First-principles data

compound & space group & case & functional & remark & E$_{surf}$ [J/m²] \\
\hline
tetragonal Ba$_2$CaO$_6$Re & I4/m & (1 0 0) surface plane, film thickness 5.9 Å & r2SCAN+SOC & doubtful: it includes the strain energy of another functional's geometry & 1.04 \\
tetragonal Cu$_3$Ti$_2$ & P4/nmm & (1 0 2) surface plane & DFT-r2SCAN & - & 2.35 \\
triclinic BH$_2$NO & P$\bar{1}$ & (0 0 1) surface plane & r2SCAN+rVV10 & perhaps lowered by a distortion & 0.19 \\
tetragonal HgLiS$_4$Ta & I$\bar{4}$ & (0 0 1) surface plane & r2SCAN+rVV10 & - & 0.33 \\
cubic PtSbZn & F$\bar{4}$3m & (1 1 0) surface plane & DFT-r2SCAN & - & 0.85 \\
gamma-Nb4N3 & I4/mmm & (001) surface & DFT-PBEsol & - & 1.94 \\
AgAsS & Pnma & (001) surface, 14.8 Å film & PET-OMat-S (machine-learned potential) & - & 0.70 \\
tetragonal Ir$_5$Y$_6$ & I4/mmm & (0 0 1) surface plane & DFT-r2SCAN & - & 0.82 \\
tetragonal Al$_4$Co$_5$Fe & P4/mmm & (1 0 3) surface plane & DFT-r2SCAN & - & 2.61 \\
tetragonal CsScTe$_4$ & P4/nbm & (0 0 1) surface plane & r2SCAN+rVV10 & - & 0.36 \\
orthorhombic CoSi$_2$Y & Cmcm & (0 0 1) surface plane, CoSi2Y-terminated, with CoSi2Y beneath & DFT-r2SCAN & - & 1.57 \\
orthorhombic Br$_3$CsCu & C222$_1$ & (0 1 1) surface plane, terminated by a half-occupied layer of Br, with CuBr beneath & r2SCAN+rVV10 & - & 0.26 \\